DFT results

tetragonal Ba2AgZn7 (P-4m2) by r²SCAN → unit cell volume (10 atoms) 222.4 Å³, volume per atom 22.24 Å³
rhombohedral Al2PAs (R3m) by GGA-PBEsol → unit cell volume (hexagonal axes) 260.5 Å³, number of formula units Z 3
trigonal tellurium (P3221) by r²SCAN → unit cell volume 108.4 Å³, number of atoms in the cell 3, volume per atom 36.14 Å³
trigonal Pb2Fe5O9 (P-3m1) by r²SCAN → unit cell volume (16 atoms) 226.1 Å³, volume per atom 14.13 Å³
TiWS3Se (R3m) by rVV10 → unit cell volume (hexagonal axes) 354.3 Å³, number of formula units Z 3, volume per atom 19.68 Å³
tetragonal VCo4Si10 (I4/mmm) by GGA-PBE → unit cell volume (30 atoms) 401.5 Å³
triclinic PdZrF8 (P-1) by r2SCAN+rVV10 → unit cell volume 1010 Å³, number of formula units Z 8, volume per atom 12.63 Å³
L21 TiPd2In by GGA-PBEsol → unit cell volume 257.3 Å³, number of atoms in the cell 16, volume per atom 16.08 Å³
tetragonal InScB2N4 (I-42m) by GGA-PBEsol → unit cell volume (16 atoms) 153.5 Å³, volume per atom 9.596 Å³
ZnO (F-43m) by PET-MAD-S 1.6 (machine-learned potential) → unit cell volume (8 atoms) 94.31 Å³
trigonal TiSn2S4Se2 (P-3m1) by rev-vdW-DF2 → unit cell volume (Z = 1) 205.3 Å³
AlGa3S2Se4 (Cm) by HSE → unit cell volume 557.1 Å³, number of atoms in the cell 20
monoclinic CsVBr6 (C2/m) by r²SCAN → unit cell volume 578.0 Å³, number of formula units Z 2, volume per atom 36.13 Å³
tetragonal HfZrRu2Sb2 (P-4m2) by LDA → unit cell volume 120.4 Å³, number of atoms in the cell 6
tetragonal Ba6Zn6ZrS14 (I4/mcm) by HSEsol → unit cell volume (108 atoms) 2568 Å³
trigonal Ir3Pt2B3 (P3m1) by r²SCAN → unit cell volume 95.04 Å³, number of atoms in the cell 8